Computed values

NaHgSb (space group P63/mmc)
functional: DFT (PBEsol)
unit cell volume (Z = 2): 171.0 Å³

In(OH)3 (space group R3c)
functional: r²SCAN+rVV10
unit cell volume (hexagonal axes): 380.5 Å³
number of atoms in the cell: 42

GdNiSi (space group Pnma, orthorhombic)
functional: DFT (PBE)
unit cell volume: 209.6 Å³
number of formula units Z: 4

B2 AlRu (space group Pm-3m, cubic)
functional: AM05
unit cell volume (2 atoms): 26.32 Å³
volume per atom: 13.16 Å³

elpasolite-type (NH4)2NaFeF6
functional: r2SCAN meta-GGA
unit cell volume: 617.8 Å³
number of formula units Z: 4
volume per atom: 8.580 Å³

Y2ZnSi3 (space group Fddd, orthorhombic)
functional: r2SCAN meta-GGA
unit cell volume: 1822 Å³
number of formula units Z: 16

Ra2Cd6As5 (space group R-3m)
functional: r²SCAN+rVV10
unit cell volume (hexagonal axes): 1072 Å³
number of atoms in the cell: 39
volume per atom: 27.48 Å³

SrMg3SiN4 (space group I41/a, tetragonal)
functional: DFT-LDA
unit cell volume (144 atoms): 1738 Å³